Computed values

1. AgIn2MnS4 in No. 121: vdW-DF2 (remark: another spin order may be lower) total spin moment per formula unit 4.18 μB
2. YNiH3 in Cmcm: r2SCAN meta-GGA magnetic moment per formula unit 0.79 μB
3. PoSn in No. 160: r2SCAN+rVV10 magnetic moment 0.00 μB/formula unit
4. Lu2Mn3Ru in No. 194: r2SCAN meta-GGA total magnetization 0.00 μB per formula unit
5. S2V in No. 166: optB86b-vdW magnetic moment per formula unit 0.00 μB
6. MnTe in P63/mmc: revPBE (remark: doubtful: it relaxed to a cell whose proportions differ from the given one's by over 8%; other calculations of this phase find no net moment) magnetic moment 4.25 μB per formula unit
7. Ba3Ir in P63/mcm: r2SCAN meta-GGA total spin moment per formula unit 0.00 μB
8. Ho2S3 in No. 62: GGA-PBE (remark: 4f moments left out) magnetic moment 0.00 μB/formula unit
9. B2Be4Co3 in No. 189: r2SCAN meta-GGA total magnetic moment per formula unit 0.00 μB
10. AuGa24B7N32 in P1: r2SCAN meta-GGA (remark: the magnetic order is undecided) total spin moment 2.00 μB per formula unit
11. Mn2Sb in No. 129: PBEsol+SOC (remark: not the ground state) total magnetic moment 4.84 μB/formula unit
12. GeSrW4 in No. 51: r2SCAN meta-GGA (remark: the magnetic order is undecided) total magnetic moment per formula unit 0.15 μB
13. Co12W in No. 204: GGA-PBEsol (remark: another spin order may be lower) total spin moment 16.40 μB per formula unit
14. ReS3SeW in No. 156: rev-vdW-DF2 net moment per formula unit 0.26 μB
15. CaN4Nb2 in No. 62: r2SCAN meta-GGA magnetic moment 0.00 μB per formula unit
16. Ag2SnSiSe4 in I222: r2SCAN+rVV10 net magnetic moment 0.00 μB per formula unit
17. Ba2BiLuO6 in No. 148: HSE06 hybrid DFT net magnetic moment 0.00 μB/formula unit
18. MnN2S2 in No. 164: CAM-B3LYP (remark: another spin order may be lower) total magnetic moment per formula unit 3.0 μB
19. Co4AgNi in P-6m2: HSEsol (remark: another spin order may be lower) magnetic moment 8.98 μB per formula unit
20. Mn7O24P6 in No. 2: r2SCAN meta-GGA magnetic moment 0.00 μB per formula unit
21. B2CoNi3 in No. 42: r2SCAN meta-GGA (remark: other calculations of this phase find no net moment) magnetic moment per formula unit 1.54 μB
22. K2NaZn3P3 in P-62m: rev-vdW-DF2 total spin moment 0.00 μB per formula unit
23. Cs8In2O7 in No. 14: r2SCAN meta-GGA net moment 0.00 μB/formula unit
24. Fe2MnSn3 in No. 65: r2SCAN meta-GGA total magnetic moment 7.55 μB/formula unit